Formula, Symmetry, Method, Result
Ti3Mn2Fe, "P4/mmm, No. 123", r²SCAN + spin-orbit coupling, MCA constant 0.039 MJ/m³; magnetic hardness parameter κ 0.76; upper bound on (BH)_max 17 kJ/m³; spin-only saturation magnetization μ₀M_s 0.29 T
Fe3Al2, Fdd2, r²SCAN + spin-orbit coupling, MCA constant 0.49 MJ/m³; magnetic anisotropy ΔE 0.065 meV per magnetic atom; anisotropy field Ba 0.93 T; magnetic hardness parameter κ 0.59; upper bound on (BH)_max 355 kJ/m³; spin-only saturation magnetization μ₀M_s 1.34 T
CsMn(SeO4)2, "C2/m, No. 12", r²SCAN + spin-orbit coupling, MCA constant 0.58 MJ/m³; magnetic anisotropy ΔE 0.75 meV per magnetic atom
LaMnNi3Al, "P-6m2, No. 187", r²SCAN + spin-orbit coupling, MCA constant -0.76 MJ/m³; magnetic anisotropy ΔE -0.44 meV per magnetic atom; spin-only saturation magnetization μ₀M_s 0.51 T